Simulation summary

Au5AgGa (P4/mmm) by DFT (PBEsol) => volume of the unit cell 122.5 Å³, number of atoms in the cell 7, volume per atom 17.50 Å³
KScVCl$_{6}$ (P$\bar{3}$1c, trigonal) by r2SCAN+U+rVV10 => volume of the unit cell (Z = 2) 487.1 Å³
C$_{7}$H$_{6}$MnN$_{4}$O$_{2}$ (P2$_{1}$/c, monoclinic) by r2SCAN+rVV10 => volume of the unit cell 760.0 Å³, number of atoms in the cell 80
K3TlBr4 (I4/mmm) by r2SCAN+rVV10 => volume of the unit cell (16 atoms) 563.8 Å³, volume per atom 35.24 Å³
Ba$_{2}$CaReO$_{6}$ (P$\bar{1}$, triclinic) by r2SCAN meta-GGA => volume of the unit cell 146.8 Å³, number of formula units Z 1
Al$_{2}$S$_{3}$ (C2/m, monoclinic) by r2SCAN meta-GGA => volume of the unit cell 377.0 Å³, number of formula units Z 4
CSi$_{7}$ (Pmm2, orthorhombic) by GFN1-xTB (tight binding) => volume of the unit cell (8 atoms) 150.5 Å³
Au$_{5}$Cu$_{3}$Sn$_{8}$ (P2/m, monoclinic) by vdW-DF2 => volume of the unit cell 418.2 Å³, number of atoms in the cell 16